Computed values

[r2SCAN+U] monoclinic AlVBO5 (P2_1/c): volume of the conventional unit cell = 283.2 Å³, number of atoms in the cell = 32
[r2SCAN+rVV10] triclinic AgAuO·H2O (P1): unit cell volume (Z = 12) = 769.0 Å³
[DFT-r2SCAN] cubic Y6CoIn2 (Fm-3m): unit cell volume = 1015 Å³, number of atoms in the cell = 36
[rSCAN] Ga2AlPAs2 (I-4m2): conventional cell volume (12 atoms) = 265.0 Å³
[DFT-r2SCAN] rhombohedral Cu2MgO4 (R-3m): unit-cell volume (hexagonal axes, Z = 3) = 207.1 Å³
[DFT-r2SCAN] monoclinic NiPt5GeSi5 (Pm): unit-cell volume = 171.6 Å³, number of atoms in the cell = 12
[DFT-r2SCAN] tetragonal MgCdHg2S4 (I-42m): unit cell volume = 401.4 Å³, number of formula units Z = 2
[r2SCAN+D3(BJ)] orthorhombic ordered Cd0.5Zn0.5O (Cmc2_1): unit cell volume = 204.0 Å³, number of atoms in the cell = 16
[DFT (LDA)] orthorhombic ScPt2In (Cmcm): volume of the unit cell (Z = 4) = 268.0 Å³
[MACE-MPA-0 (machine-learned potential)] Ga2Al5As4Sb3 (R3m): unit-cell volume (hexagonal axes) = 1091 Å³, number of atoms in the cell = 42
[BEEF-vdW] orthorhombic CeTe3 (Cmcm): cell volume (Z = 4) = 526.7 Å³, volume per atom = 32.92 Å³
[DFT-r2SCAN] cubic Hg2S (Pn-3m): volume of the unit cell (Z = 2) = 222.9 Å³
[rSCAN] rhombohedral BaSrZr2O6 (R3m): unit cell volume (hexagonal axes) = 436.0 Å³, number of formula units Z = 3
[PET-OMAD-S (machine-learned potential)] trigonal InGaAlP3 (P3m1): cell volume V (6 atoms) = 131.6 Å³, volume per atom = 21.94 Å³
[EAM (force field)] rhombohedral AuAg6 (R-3m): unit cell volume (hexagonal axes) = 367.9 Å³, number of atoms in the cell = 21, volume per atom = 17.52 Å³
[r2SCAN+rVV10] YScS3 (R3c): volume of the conventional unit cell (hexagonal axes, Z = 6) = 685.5 Å³
[DFT-r2SCAN] trigonal Ge5Si (P-3m1): unit cell volume (Z = 2) = 267.6 Å³
[r2SCANh] monoclinic Ba2Ti2NF9 (P2/c): volume of the conventional unit cell = 396.5 Å³, number of atoms in the cell = 28
[HSE06+D3] monoclinic KSbS2 (Cc): conventional cell volume = 417.9 Å³, number of atoms in the cell = 16
[r2SCAN+rVV10] IrO2 (P42/mnm): cell volume V (6 atoms) = 63.20 Å³
[DFT (LDA)] Ce2SiGe (Pmn21): volume of the conventional unit cell = 179.0 Å³, number of formula units Z = 2, volume per atom = 22.38 Å³
[DFT-r2SCAN] cubic MnPtSb (F-43m): cell volume V = 239.8 Å³, number of atoms in the cell = 12, volume per atom = 19.98 Å³
[DFT-PBE] Cd4CBr4 (I4/mmm): conventional cell volume (18 atoms) = 404.8 Å³
[rev-vdW-DF2] Cs2InGaBr6 (Fm-3m): unit cell volume = 1418 Å³, number of formula units Z = 4
[RPBE] cubic perovskite KNiF3 (Pm-3m): unit cell volume (5 atoms) = 70.26 Å³
[revTPSS] hexagonal VPb2 (P6_222): unit-cell volume (9 atoms) = 199.9 Å³
[DFT-HSE06] monoclinic Ba3RhO6 (C2/m) (remark: not the ground state): cell volume V = 330.8 Å³, number of formula units Z = 2
[DFT-r2SCAN] orthorhombic CaMg2Ru (Cmcm): unit cell volume = 353.2 Å³, number of formula units Z = 4
[DFT-PBEsol] tetragonal Ca4HgO5 (I4/m): conventional cell volume (20 atoms) = 272.6 Å³, volume per atom = 13.63 Å³
[DFT-PBE] tetragonal K2SnCl6 (P4/mnc): unit cell volume (18 atoms) = 546.8 Å³
[DFT (LDA)] orthorhombic MgSiSbAs (I2_12_12_1): unit-cell volume = 418.6 Å³, number of atoms in the cell = 16
[WC] cubic BaO (F-43m): cell volume V (Z = 4) = 204.5 Å³